Computed values

| compound | symmetry | theory | remark | result |
|---|---|---|---|---|
| Ag17Pt9Sn | R3m | r2SCAN | - | energy of formation -0.1 eV/atom |
| CoPt4Cu3 | P3m1 | EAM (force field) | - | shear modulus (Hill average) 50.98 GPa; Young's modulus (Hill average) 140.2 GPa; elastic constant C11 275.4 GPa; elastic constant C12 181.3 GPa; elastic constant C13 130.1 GPa; elastic constant C33 255.3 GPa |
| Hg-1212 (Hg1212) | - | r2SCAN | - | volume 16 Å³/atom |
| Ga6InMg6 | Immm | r2SCAN | metallic, and in good metals electrons carry most of the heat | bulk over shear modulus 3.74; longitudinal sound speed 4.02 km/s; transverse sound speed 1.79 km/s; mean sound speed 2.01 km/s; Debye temperature 221 K; minimum lattice thermal conductivity 0.57 W/(m K) |
| Zn2VO4 | C2/m | r²SCAN+U | - | field gradient Vzz (Zn) -7.61 ×10²¹ V/m²; field gradient's asymmetry (Zn) 0.76; quadrupole coupling size (Zn) 22.4 MHz; highest NQR line (Zn) 6.18 MHz; field gradient Vzz (V) 3.65 ×10²¹ V/m²; field gradient's asymmetry (V) 0.63 |
| Ag2Cl8Cs3Pu | C2/m | HSE06 | - | computed least direct gap 3.51 eV |
| Mg3O5V2 | C2/m | r²SCANh | - | largest atomic moment 2.17 μB; magnetisation 0.00 T; lead of parallel spins over the best other order -224 meV per magnetic atom |
| Ca4O19Ru6 | I23 | r²SCAN and HSE06 | signs depend on the cell's orientation | piezoelectric strain coefficient (d14) -25.9 pC/N |